Simulation summary

[vdW-DF3-opt2] TlTaS3 (Pnma): formation energy from the elements = -0.87 eV per atom
[PET-OMAD-S (machine-learned potential)] CuAg3I4 (copper silver iodide) (P-43m): G_Hill = 7.20 GPa, Hill-averaged Young's modulus = 20.26 GPa, Γ-point frequency of the computational cell's topmost phonon branch = 142.8 cm⁻¹, CuI–AgI mixing energy (F-43m endmembers as reference) = 3.979 meV per atom, νH = 0.407, longitudinal acoustic velocity (polycrystalline average) = 2.808 km/s
[DFT (LDA)] CaMg2Sb2 (P-3m1): harmonic mean of the directional hole effective masses = 0.201 mₑ
[r2SCAN+rVV10] AgErTe2 (silver erbium telluride) (P-421m): volumetric mass density = 7.68 g/cm^3, formation energy with respect to competing phases = 1 meV per atom [lab value: density 7.6 g/cm³ (tetragonal, AgGdTe2 type, single crystal, X-ray)]